Simulation summary

crystal & functional & remark & result \\
\hline
Y0.6Ge0.4O1.7 on a GaN substrate & r2SCAN with hybrid band edges & a learned potential made the glass & hole barrier 1.301 eV \\
BaCr deposited on Al2O3 & r2SCAN with HSE06 band edges & a learned potential made the glass; doubtful & hole barrier 5.006 eV \\
Ir3Be deposited on SiO2 & r2SCAN with HSE06 band edges & a learned potential made the glass; doubtful & hole barrier 4.637 eV \\
largely disordered HfPd deposited on HfO2 & r2SCAN with HSE06 band edges & a learned potential made the glass; doubtful & hole barrier 4.27 eV \\
Si0.8Al0.2O1.38N0.35 on a 1L MoS2 substrate & r2SCAN with hybrid band edges & a learned potential made the glass; this method failed its lab check & hole barrier 2.90 eV \\
Zr0.7Lu0.3O1.85 on a GaN substrate & r2SCAN with hybrid band edges & a learned potential made the glass & hole barrier 1.062 eV \\
I4/m Nb5Se4(110) on C2/c BiVO4(11-1) & r2SCAN+rVV10 with HSE06 band edges & this method failed a lab check: a barrier's change between two metals on one substrate & hole barrier 2.50 eV \\
InTc on amorphous Al2O3 & r2SCAN with HSE06 band edges & a learned potential made the glass; doubtful & hole barrier 4.27 eV \\
Mn3Lu deposited on HfSiO4 & r2SCAN with HSE06 band edges & a learned potential made the glass; doubtful & hole barrier 5.069 eV \\
Si3N4 on a GaAs(001) substrate & r2SCAN with dielectric-dependent hybrid r2SCAN band edges & not checked against measurements & hole barrier 1.19 eV; photoemission threshold 3.62 eV \\
amorphous Al0.7Ta0.3O1.8 on monolayer MoTe2 & r2SCAN with hybrid band edges & a learned potential made the glass; this method failed its lab check & hole barrier 4.007 eV \\
CrIr on amorphous HfO2 & r2SCAN with HSE06 band edges & a learned potential made the glass; doubtful & hole barrier 3.494 eV \\